HfZrIr (Fmmm) | r2SCAN+rVV10 | solar absorptance αs (flat surface) 42 % | Q_LSP (−ε′/ε″) at 633 nm 0.00 | R(633 nm) 53 % | visible light transmittance of a film 10 nm thick 24 % | 633 nm reflectivity contrast between light polarizations 13 points | ⟨ε2^inter⟩ (λ = 800–2500 nm) 47.8
PtInAl (P4/nmm) | r2SCAN | solar absorptance αs (flat surface) 23 % | Q_LSP (−ε′/ε″) at 633 nm 2.64 | R(633 nm) 84 % | visible light transmittance of a film 10 nm thick 52 % | 633 nm reflectivity contrast between light polarizations 4 points | ratio of the second-largest to the largest principal plasma energy 1
CaAs (P6_3/mmc) | r2SCAN+rVV10 | solar absorptance αs (flat surface) 57 % | Q_LSP (−ε′/ε″) at 633 nm 0.00 | R(633 nm) 46 % | visible light transmittance of a film 10 nm thick 76 % | 633 nm reflectivity contrast between light polarizations 71 points
ScZr3Ni2 (Pmc2_1) | r2SCAN | solar absorptance αs (flat surface) 45 % | Q_LSP (−ε′/ε″) at 633 nm 0.00 | R(633 nm) 51 % | visible light transmittance of a film 10 nm thick 25 % | 633 nm reflectivity contrast between light polarizations 11 points | ⟨ε2^inter⟩ (λ = 800–2500 nm) 36.9
ThSn2 (Cmcm) | r2SCAN+rVV10 | solar absorptance αs (flat surface) 41 % | Q_LSP (−ε′/ε″) at 633 nm 0.03 | R(633 nm) 56 % | visible light transmittance of a film 10 nm thick 23 % | 633 nm reflectivity contrast between light polarizations 2 points
K2Na6Ni3Ga4 (P-3m1) | r2SCAN+rVV10 | solar absorptance αs (flat surface) 26 % | Q_LSP (−ε′/ε″) at 555 nm 1.55 | R(555 nm) 65 % | visible light transmittance of a film 10 nm thick 69 % | 555 nm reflectivity contrast between light polarizations 0 points | ratio of the second-largest to the largest principal plasma energy 1
LiPtBi (F-43m) | r2SCAN | solar absorptance αs (flat surface) 32 % | Q_LSP (−ε′/ε″) at 633 nm 1.84 | R(633 nm) 77 % | visible light transmittance of a film 10 nm thick 56 % | 633 nm reflectivity contrast between light polarizations 0 points | ⟨ε2^inter⟩ (λ = 800–2500 nm) 17.8
Ca2Mg2Cd (I4/mmm) | r2SCAN | solar absorptance αs (flat surface) 25 % | Q_LSP (−ε′/ε″) at 532 nm 1.93 | R(532 nm) 78 % | visible light transmittance of a film 10 nm thick 40 % | 532 nm reflectivity contrast between light polarizations 6 points
Hg4I (P6/mmm) | r2SCAN+rVV10 | solar absorptance αs (flat surface) 53 % | Q_LSP (−ε′/ε″) at 633 nm 0.00 | R(633 nm) 48 % | visible light transmittance of a film 10 nm thick 47 % | 633 nm reflectivity contrast between light polarizations 42 points | ratio of the second-largest to the largest principal plasma energy 0.19
AgTe2 (P-3m1) | r2SCAN+rVV10 | solar absorptance αs (flat surface) 16 % | Q_LSP (−ε′/ε″) at 633 nm 2.08 | R(633 nm) 85 % | visible light transmittance of a film 10 nm thick 29 % | 633 nm reflectivity contrast between light polarizations 6 points | ⟨ε2^inter⟩ (λ = 800–2500 nm) 47.0
CaLu2Pd3 (P4/mmm) | r2SCAN | solar absorptance αs (flat surface) 33 % | Q_LSP (−ε′/ε″) at 633 nm 1.54 | R(633 nm) 73 % | visible light transmittance of a film 10 nm thick 54 % | 633 nm reflectivity contrast between light polarizations 4 points | ⟨ε2^inter⟩ (λ = 800–2500 nm) 21.5
Ca2Bi5Sb (P4/mmm) | r2SCAN | solar absorptance αs (flat surface) 23 % | Q_LSP (−ε′/ε″) at 532 nm 1.08 | R(532 nm) 73 % | visible light transmittance of a film 10 nm thick 22 % | 532 nm reflectivity contrast between light polarizations 5 points | ratio of the second-largest to the largest principal plasma energy 0.94
TiTa8 (I4/mmm) | r2SCAN | solar absorptance αs (flat surface) 32 % | Q_LSP (−ε′/ε″) at 633 nm 0.71 | R(633 nm) 56 % | luminous transmittance T_lum at a film thickness of 10 nm 46 %
SrAlSi3 (I4mm) | r2SCAN | solar absorptance αs (flat surface) 38 % | Q_LSP (−ε′/ε″) at 300 nm 0.80 | R(300 nm) 67 % | visible light transmittance of a film 10 nm thick 26 % | 300 nm reflectivity contrast between light polarizations 14 points | ratio of the second-largest to the largest principal plasma energy 1
ScOsP (Pnma) | r2SCAN | solar absorptance αs (flat surface) 52 % | Q_LSP (−ε′/ε″) at 633 nm 0.00 | R(633 nm) 48 % | visible light transmittance of a film 10 nm thick 24 % | 633 nm reflectivity contrast between light polarizations 9 points
Au5Ga4Sb3 (R-3m) | r2SCAN+rVV10 | solar absorptance αs (flat surface) 20 % | Q_LSP (−ε′/ε″) at 633 nm 1.25 | R(633 nm) 80 % | visible light transmittance of a film 10 nm thick 18 % | 633 nm reflectivity contrast between light polarizations 1 points | ⟨ε2^inter⟩ (λ = 800–2500 nm) 78.8
SrGa4 (I4/mmm) | r2SCAN | solar absorptance αs (flat surface) 38 % | Q_LSP (−ε′/ε″) at 350 nm 0.71 | R(350 nm) 66 % | visible light transmittance of a film 10 nm thick 16 % | 350 nm reflectivity contrast between light polarizations 8 points
Li2PtSi (P63/mmc) | r2SCAN | solar absorptance αs (flat surface) 33 % | Q_LSP (−ε′/ε″) at 633 nm 1.39 | R(633 nm) 55 % | visible light transmittance of a film 10 nm thick 52 % | 633 nm reflectivity contrast between light polarizations 74 points | ⟨ε2^inter⟩ (λ = 800–2500 nm) 4.0
ordered Ba0.5Sr0.5Tl3 (P-6m2) | r2SCAN | solar absorptance αs (flat surface) 32 % | Q_LSP (−ε′/ε″) at 633 nm 0.74 | R(633 nm) 72 % | visible light transmittance of a film 10 nm thick 24 % | 633 nm reflectivity contrast between light polarizations 14 points
BaTh2Sb4Te2 (I4/mmm) | r2SCAN+rVV10 | solar absorptance αs (flat surface) 51 % | Q_LSP (−ε′/ε″) at 633 nm 0.00 | R(633 nm) 38 %
BaSi3 (P63/mmc) | r2SCAN+rVV10 | solar absorptance αs (flat surface) 47 % | Q_LSP (−ε′/ε″) at 555 nm 0.00 | R(555 nm) 50 % | 555 nm reflectivity contrast between light polarizations 32 points
YCu2 (Imma) | r2SCAN | solar absorptance αs (flat surface) 32 % | Q_LSP (−ε′/ε″) at 555 nm 0.91 | R(555 nm) 63 % | visible light transmittance of a film 10 nm thick 40 % | 555 nm reflectivity contrast between light polarizations 9 points | ratio of the second-largest to the largest principal plasma energy 0.74
Heusler ScNi2Sn (Fm-3m) | r2SCAN | solar absorptance αs (flat surface) 48 % | Q_LSP (−ε′/ε″) at 800 nm 0.00 | R(800 nm) 52 % | visible light transmittance of a film 10 nm thick 38 %
Ba2Au (Pnma) | r2SCAN | solar absorptance αs (flat surface) 44 % | Q_LSP (−ε′/ε″) at 633 nm 0.72 | R(633 nm) 58 % | visible light transmittance of a film 10 nm thick 50 %
SrAuSi3 (I4mm) | r2SCAN | solar absorptance αs (flat surface) 44 % | Q_LSP (−ε′/ε″) at 300 nm 0.43 | R(300 nm) 57 % | visible light transmittance of a film 10 nm thick 20 %
Li2AuBi2 (I4_1/amd) | r2SCAN+rVV10 | solar absorptance αs (flat surface) 46 %
SrTl3 (P6_3/mmc) | r2SCAN | solar absorptance αs (flat surface) 23 % | Q_LSP (−ε′/ε″) at 532 nm 1.41 | R(532 nm) 75 % | visible light transmittance of a film 10 nm thick 28 % | 532 nm reflectivity contrast between light polarizations 8 points | ratio of the second-largest to the largest principal plasma energy 0.88
CaPtSi (Pnma) | r2SCAN | solar absorptance αs (flat surface) 41 % | Q_LSP (−ε′/ε″) at 350 nm 0.03 | R(350 nm) 39 % | visible light transmittance of a film 10 nm thick 45 % | 350 nm reflectivity contrast between light polarizations 12 points | ratio of the second-largest to the largest principal plasma energy 0.80
V-phase Sc2AlSi2 | r2SCAN | solar absorptance αs (flat surface) 47 % | Q_LSP (−ε′/ε″) at 633 nm 0.00 | R(633 nm) 50 % | 633 nm reflectivity contrast between light polarizations 5 points | ratio of the second-largest to the largest principal plasma energy 0.97
SnTaS2 (P6_3/mmc) | r2SCAN | solar absorptance αs (flat surface) 48 % | Q_LSP (−ε′/ε″) at 633 nm 0.25 | R(633 nm) 51 % | visible light transmittance of a film 10 nm thick 49 %
ordered Mg0.125Cd0.625Zn0.25 (Amm2) | r2SCAN | solar absorptance αs (flat surface) 14 % | Q_LSP (−ε′/ε″) at 532 nm 2.36 | R(532 nm) 87 % | visible light transmittance of a film 10 nm thick 13 % | 532 nm reflectivity contrast between light polarizations 2 points
Lu5PtTe4 (R-3m) | r2SCAN+rVV10 | solar absorptance αs (flat surface) 50 %